Ga2V5C3 (R-3m) | r2SCAN | unit cell volume (hexagonal axes): 336.3 Å³ | number of atoms in the cell: 30 | volume per atom: 11.21 Å³
Zn4Ca4As2Te3Se2 (P-3m1) | r2SCAN+rVV10 | unit cell volume: 382.8 Å³ | number of formula units Z: 1
SCl4 (sulfur tetrachloride) (R3m) | r2SCAN+D4 | unit cell volume (hexagonal axes): 409.5 Å³ | number of formula units Z: 3
AlScMgO4 (P2_1/m) | r2SCAN+rVV10 | unit cell volume: 150.1 Å³ | number of formula units Z: 2